AlB₃As₄ (space group P4̄3m, no. 215) by DFT-LDA => conventional cell volume (Z = 1) 123.5 Å³
TaW₅N₆ (space group C2/m, no. 12) by DFT-LDA => conventional cell volume (24 atoms) 238.6 Å³